{"compound": "tetra-auricupride (CuAu)", "system": "uniaxially strained by +1% along [110]", "method": "HSE06", "computed band gap Eg [eV]": 0.0}
{"compound": "VPd9Zn2 intermetallic", "space_group": "P4/mmm, no. 123", "method": "r²SCAN", "elastic shear modulus [GPa]": 53.8, "elastic modulus (E) [GPa]": 146, "Poisson ratio (ν)": 0.36, "mass density [g/cm^3]": 10.9, "bulk modulus under hydrostatic loading [GPa]": 175, "Ranganathan–Ostoja-Starzewski anisotropy index": 1.6}
{"compound": "Rb2AgNp3O12", "space_group": "R-3m", "method": "r²SCAN", "electron effective mass in the ab plane [m_e]": 22}
{"compound": "amorphous Si40Al31Hf29 oxynitride with 10% N", "method": "r2SCAN+rVV10", "remark": "a learned potential made the glass", "electronic dielectric constant": 3.13, "static dielectric constant ε0": 9.63}